Simulation summary

When Sr2GdPaO6 in Fm-3m is calculated with r²SCAN, the distance to the next valence band of its spin is 0.00 eV.

When CsPaCl5 in C2/c is calculated with r2SCAN+rVV10 (remark: has imaginary modes; without LO-TO splitting), the top optical phonon is 320 cm⁻¹.

We ran PBEsol on Y3PtCd2 in P-3m1 and found that its density of states within about 0.2 eV of the Fermi level is 0.626 states/eV per atom.

When Sc6Ru5Cu in Immm is calculated with r²SCAN, the interband ε2 (3 eV) is 14 and the interband ε2 (5 eV) is 12.

When LuInSe2 in R3m (+1% biaxial strain in the (0001) plane, other dimensions held) is calculated with HISS, the lowest optical phonon at the zone centre (negative if imaginary) is 36.18 cm⁻¹.

When rutile-type MnF2 is calculated with HSEsol, the spin moment of Mn is 4.23 μB. As measured, it has an ordered moment of 5 μB (rutile, for Mn).

We ran r2SCAN+rVV10 on BaCaMgAsP in Cmc21 and found that its rms displacement at 298 K (Mg, a) is 0.090 Å, its rms displacement at 298 K (Mg, b) is 0.095 Å, its rms displacement at 298 K (Mg, c) is 0.113 Å, its rms displacement at 298 K (As, a) is 0.086 Å, its rms displacement at 298 K (As, b) is 0.091 Å and its rms displacement at 298 K (As, c) is 0.091 Å.

We ran r²SCAN on Ba2Ca3Zn2 in Cmmm and found that its interband ε2 (0.5 eV) is 45, its interband ε2 (0.75 eV) is 36, its interband ε2 (1 eV) is 41, its interband ε2 (1.25 eV) is 21, its interband ε2 (1.5 eV) is 14 and its interband ε2 (2 eV) is 6.9.

We ran HSE06 on a nitrogen interstitial in TiO2 glass (remark: this method missed its lab check; a learned potential made the glass) and found that its standard deviation over sites of the vertical level above valence band (charge -3 to -2) is 0.15 eV.

When MnSi2P4 in Cm (double counting: fixed, bands: pbesol, kelvin: 600) is calculated with PBEsol+DMFT at 600 K with a fixed double counting, the magnetic ions' share of the states at the poorer edge of the gap by DMFT, taken as 0 if there is no gap or a wide band sets it is 0.00 %.

We ran r2SCAN+D3(BJ) on Cd2Sc3InO8 in R-3m and found that its lowest optical phonon at the zone centre (negative if imaginary) is 105.5 cm⁻¹, its mean electronic relative permittivity is 4.188, its long-wavelength refractive index (mean over directions) is 2.046 and its birefringence (extraordinary less ordinary index) is 0.005.

When BaUO4 in Pbcm is calculated with r²SCAN, the density is 7.49 g/cm³, the energy above competing phases is -70 meV/atom and the cohesive energy is 6.59 eV/atom. Measurements on it find a density of 7.56 g/cm³ (orthorhombic, 298 K).